Simulation summary

Compound, Space group, Case, Functional, Remark, Result
AlSe2, C2/m, -, r2SCAN+rVV10 shifted to the HSE06 gap, -, principal refractive index at 589 nm (29° from a) 2.67; refractive index nb at 589 nm 2.68; RI at 589 nm (40° from the c axis) 3.26
Ag4ZnAl3, "I4/mmm, #139", -, r²SCAN, -, 4d-projected electron count per Ag site in the occupied bands 9.8; occupied Ag 4d band centre relative to EF -5.91 eV; 3d-projected electron count per Zn site in the occupied bands 10; occupied Zn 3d band centre relative to EF -8.08 eV; 3p-projected electron count per Al site in the occupied bands 2.7; occupied Al 3p band centre relative to EF -4.00 eV
AgGaGeTe4, "I-4, #82", -, r2SCAN+rVV10, -, average atomic basin volume of silver from Bader analysis 24.7 Å^3; average atomic basin volume of gallium from Bader analysis 18.4 Å^3; average atomic basin volume of germanium from Bader analysis 20.8 Å^3; average atomic basin volume of tellurium from Bader analysis 37.9 Å^3
RaVSe3, Cmc21, -, r2SCAN + SOC, -, orbital contribution to the V magnetic moment with spins oriented along the c axis -0.019 μ_B; orbital contribution to the V magnetic moment with spins oriented along the a axis -0.008 μ_B
Ca2La3Sn3, P63/mcm, "neutral Ca vacancy, 32-atom cell", r2SCAN+rVV10, -, density of electronic states g(E) within roughly 0.4 eV on either side of the Fermi level 0.417 states/eV per atom
film of hexagonal Pd2Si (11-21) on cubic ZnTe (110), -, -, r2SCAN+rVV10, -, shortest interatomic distance across the interface 2.52 Å; interface dipole 0.52 eV
ordered In0.5Ga1.5O3, "P-1, #2", "point defect V_In, optimal growth conditions for forming the defect", r2SCAN with HSE06 band edges, -, "defect formation energy ΔHD,q (q = +3, EF = EV) 4.25 eV; defect formation energy ΔHD,q (q = +1, EF = EV) 4.78 eV; defect formation energy ΔHD,q (q = -2, EF = EV) 9.62 eV; defect formation energy ΔHD,q (q = -3, EF = EV) 12.38 eV"
Al2O3, R-3c, "Mn migration by the interstitial mechanism, corundum, charge +3, unpaired electrons: 2", r²SCAN, "If the spin changes on the way, to 4 unpaired electrons, the barrier in r2SCAN could be as low as 2.45 eV; In HSE06 the form with 4 unpaired electrons is 0.11 eV lower, and its own barrier is 2.27 eV", 3D migration barrier 3.64 eV